{"formula": "Th2Zn", "sg": "I4/mcm, no. 140", "xc": "DFT-r2SCAN", "nearest neighbours (Zn–Zn) [Å]": 2.76, "nearest neighbours (Th–Zn) [Å]": 3.19}
{"formula": "CHf3N4Zr2", "sg": "C2/m, no. 12", "case": "neutral C_N (next to 6 Hf), 30-atom cell", "xc": "DFT-r2SCAN", "density of states within about 0.4 eV of the Fermi level [states/eV per atom]": 0.245}